bond-order (force field) predicts that Cd$_{5}$Se$_{3}$Te$_{2}$ in R3m, no. 160 has a unit-cell volume (hexagonal axes) of 899.2 Å³ and a number of formula units Z of 3.
DFT-LDA predicts that In$_{4}$AlP$_{5}$ in Imm2, no. 44 has a unit cell volume of 476.0 Å³ and a number of formula units Z of 2.
Stillinger-Weber (force field) predicts that Cd$_{7}$S$_{5}$Se$_{2}$ in I$\bar{4}$m2, no. 119 has a cell volume V of 717.5 Å³ and a number of formula units Z of 2.
DFT (PBEsol) predicts that Sc$_{3}$Ga$_{2}$N$_{5}$ in C2/m, no. 12 has a unit cell volume of 209.9 Å³ and a number of formula units Z of 2.
r2SCAN meta-GGA gives NaCl-type ScS a volume of the conventional unit cell of 141.3 Å³ and a number of atoms in the cell of 8.
r2SCAN meta-GGA gives MnFeTaO6 in P-421m a volume of the conventional unit cell (18 atoms) of 186.8 Å³.
PET-MAD-S 1.6 (machine-learned potential) predicts that ZrNb$_{5}$N$_{6}$ in Cmmm, no. 65 has a unit cell volume of 266.5 Å³ and a number of atoms in the cell of 24.
r2SCAN meta-GGA gives NaMgSb in P4/nmm, no. 129 a unit cell volume (Z = 2) of 164.5 Å³.